DFT results

According to r2SCAN+rVV10, Ba6AsTe2Cl3 [C2/m] has a resistivity times mean free path along worst axis of 35.9 ×10⁻¹⁶ Ω m².
At the r2SCAN meta-GGA level, Fe15GaGe4 [P4/mmm] shows a resistivity times mean free path along worst axis of 16.9 ×10⁻¹⁶ Ω m² and a spin polarisation of current of 70 %.
According to r2SCAN meta-GGA, YScCu2Sn2 [P3m1] has a resistivity times mean free path along worst axis of 123 ×10⁻¹⁶ Ω m².
At the r2SCAN meta-GGA level, Hf3MnRu2 [P4/mmm] shows a resistivity times mean free path along worst axis of 76.7 ×10⁻¹⁶ Ω m².
According to r2SCAN meta-GGA, YMgZn [P63/mmc] has a resistivity times mean free path along worst axis of 15.9 ×10⁻¹⁶ Ω m².
According to r2SCAN meta-GGA, La2ZrRh4Ge3 [P-4m2] has a resistivity times mean free path along worst axis of 39.1 ×10⁻¹⁶ Ω m².
At the r2SCAN meta-GGA level, Ta2Co3Si [P63/mmc] shows a resistivity times mean free path along worst axis of 14.4 ×10⁻¹⁶ Ω m² and a spin polarisation of current of -18 %.
According to r2SCAN meta-GGA, V4InGeC2 [P-6m2] has a resistivity times mean free path along worst axis of 30.6 ×10⁻¹⁶ Ω m².
At the r2SCAN meta-GGA level, Zr4GaC2P [P-6m2] shows a resistivity times mean free path along worst axis of 125 ×10⁻¹⁶ Ω m².
According to r2SCAN meta-GGA, FeRu4ZnGa2 [P4/mmm] has a resistivity times mean free path along worst axis of 11.6 ×10⁻¹⁶ Ω m².
At the r2SCAN meta-GGA level, Y3GaN2 [P6_3/mmc] shows a resistivity times mean free path along worst axis of 152 ×10⁻¹⁶ Ω m².
At the r2SCAN meta-GGA level, PtSb2 [Pnnm] shows a resistivity times mean free path along worst axis of 56.5 ×10⁻¹⁶ Ω m².
According to r2SCAN meta-GGA, Ca4Mg2Ag5 [Ibam] has a resistivity times mean free path along worst axis of 23.8 ×10⁻¹⁶ Ω m².
At the r2SCAN meta-GGA level, Ni4Rh7Ir [P-1] shows a resistivity times mean free path along worst axis of 8.78 ×10⁻¹⁶ Ω m² and a spin polarisation of current of -25 %.
At the r2SCAN meta-GGA level, CrFeSi2 [P2_1] shows a resistivity times mean free path along worst axis of 317 ×10⁻¹⁶ Ω m².
At the r2SCAN+rVV10 level, Mg2In5Bi4 [P2/m] shows a resistivity times mean free path along worst axis of 28.8 ×10⁻¹⁶ Ω m².